First-principles data

formula & space group & method & highest NQR line (Ge) [MHz] \\
\hline
TaHf$_{4}$ScGe$_{4}$ & P4/m & r²SCAN & 5.46 \\